compound	symmetry	functional	unit-cell volume (16 atoms) [Å³]
La4AgAuCu2Se8	P2	SevenNet-0 (machine-learned potential)	404.4